Compound & Space group & Method & Result \\
\hline
Ba2Mn3CdAs4 & C222 & r2SCAN meta-GGA & magnetic moment 5.0 μB per formula unit \\
Al4 Ga2 Mn1 Ta1 & P4/mmm & r2SCAN meta-GGA & total spin moment per formula unit 1.93 μB \\